Computed values

- Sr2ZnGe (space group P21/m): r2SCAN cell volume 238.6 Å³, number of formula units Z 2
- BeZnSe2 (space group R3m): r2SCAN cell volume (hexagonal axes) 239.7 Å³, number of atoms in the cell 12, volume per atom 19.97 Å³